Q: What does DD-RSH-CAM give for a magnesium dopant on a scandium site (Mg_Sc) in ScBiO4 (#65) (remark: further charges may be stable)?
A: The (0/-) level relative to the valence band maximum is 1.68 eV and the (0/-) level's depth below the conduction band minimum is 0.98 eV.

Task: estimate the hybrid DFT (HSE06) result for F on S's site in AgMg2GaS4 (I-42m).
Answer: (+/-) level relative to the valence band maximum 2.20 eV and (+/-) level's depth below the conduction band minimum 1.07 eV

Q: What does hybrid DFT (HSE06) give for a silicon dopant on a gallium site (Si_Ga) in SnGa4Sb2Se (#121) (remark: further charges may be stable)?
A: The (+/0) level relative to the valence band maximum is 0.67 eV and the (+/0) level's depth below the conduction band minimum is 0.00 eV.

Task: estimate the hybrid DFT (HSE06) result for the selenium–hydrogen complex (Se_As–H_i) in zinc-blende gallium monoarsenide.
Answer: (2+/0) level relative to the valence band maximum 0.32 eV and (2+/0) level's depth below the conduction band minimum 1.02 eV

Task: estimate the hybrid DFT (HSE06) result for a fluorine dopant on a tellurium site (F_Te) in stannite CdCu2SiTe4 (#121) (remark: further charges may be stable).
Answer: (+/-) level relative to the valence band maximum 1.19 eV and (+/-) level's depth below the conduction band minimum 0.11 eV

Q: What does r2SCAN with HSE06 band edges give for Sb vacancy in Zn2Si2SbAs3 (C2) (remark: further charges may be stable)?
A: The (0/-) level relative to the valence band maximum is 0.37 eV and the (0/-) level's depth below the conduction band minimum is 1.01 eV.

Q: What does hybrid DFT (HSE06) give for Zn vacancy in CdZn3S4 (P-43m)?
A: The (2+/0) level relative to the valence band maximum is 0.65 eV, the (2+/0) level's depth below the conduction band minimum is 2.29 eV, the (0/2-) level relative to the valence band maximum is 1.03 eV and the (0/2-) level's depth below the conduction band minimum is 1.90 eV.

Q: What does DD-RSH-CAM give for a sulfur vacancy (V_S) in HgAg2GeS4 (#121)?
A: The (2+/0) level relative to the valence band maximum is 0.95 eV and the (2+/0) level's depth below the conduction band minimum is 0.61 eV.